Ca2Pd2Al (space group C2/c) was studied in r2SCAN meta-GGA, where its total spin moment per formula unit equals 0.00 μB.